Computed values

r2SCAN meta-GGA run on CaW2O6 (space group Pmn21) finished: width of the transparency window above the lowest plasmon = 1.70 eV, width of the spectral range with hyperbolic behavior = 0.00 eV, C* = 105.0, lightness L* = 84, redness (a*) = 0.00, CIELAB yellow-blue coordinate b* = 105.0